{"formula": "MnZnTe2", "sg": "Cm", "xc": "PBEsol", "maximum site-projected spin moment [μ_B]": 3.946}
{"formula": "Eu4ZrZn15", "sg": "R-3m", "xc": "PBE+U", "maximum site-projected spin moment [μ_B]": 6.760}
{"formula": "TiVO3", "sg": "R3c", "case": "at 5 GPa", "xc": "PBEsol", "remark": "doubtful", "maximum site-projected spin moment [μ_B]": 0.974}
{"formula": "molysite (iron trichloride)", "case": "freestanding sheet, 2 layers", "xc": "HSE06", "remark": "not the ground state", "maximum site-projected spin moment [μ_B]": 4.122}
{"formula": "Cr2O3", "sg": "R-3c", "case": "at 10 GPa", "xc": "rev-vdW-DF2", "maximum site-projected spin moment [μ_B]": 2.556, "measured": "Cr2O3 (R-3c) at ambient pressure: ordered moment = 2.8 μB (for Cr, 4.2 K)"}
{"formula": "MnNiSeTe", "sg": "P3m1", "xc": "HSE03", "remark": "doubtful", "maximum site-projected spin moment [μ_B]": 4.298}
{"formula": "LiCuFeO2", "sg": "Pnma", "xc": "r2SCAN", "maximum site-projected spin moment [μ_B]": 3.610}
{"formula": "SbNi2AlO6", "sg": "R3", "case": "Zn_Al center, 1 in 4", "xc": "LDA", "maximum site-projected spin moment [μ_B]": 1.431}
{"formula": "TiVO4", "sg": "Pmn2_1", "xc": "HSE06", "maximum site-projected spin moment [μ_B]": 0.818}
{"formula": "strontium manganese trioxide", "sg": "P6_3/mmc", "xc": "PBE", "maximum site-projected spin moment [μ_B]": 2.439, "measured": "SrMnO3 (cubic, Pm-3m): ordered moment = 2.6 μB (for Mn, 77 K)"}
{"formula": "TaNbO5", "sg": "Pmm2", "case": "N_O center (site 3 of 6), 10% N", "xc": "PBEsol", "remark": "doubtful", "maximum site-projected spin moment [μ_B]": 0.608}
{"formula": "LiCrPBr", "sg": "P3m1", "xc": "PBEsol", "maximum site-projected spin moment [μ_B]": 2.920}